{"formula": "molybdenum diarsenide", "sg": "C2/m", "xc": "PET-MAD-S 1.6 (machine-learned potential)", "volume of the unit cell [Å³]": 206.3, "number of formula units Z": 4}
{"formula": "Co4IrAl5", "sg": "C2/m", "xc": "SevenNet-l3i5 (machine-learned potential)", "volume of the unit cell [Å³]": 242.2, "number of formula units Z": 2}
{"formula": "ZnN2O6", "sg": "Pa-3", "xc": "SevenNet-l3i5 (machine-learned potential)", "volume of the unit cell (Z = 4) [Å³]": 443.6}
{"formula": "Sc5Co4Fe", "sg": "P4/mmm", "xc": "r2SCAN+rVV10", "volume of the unit cell (10 atoms) [Å³]": 156.8, "volume per atom [Å³]": 15.69}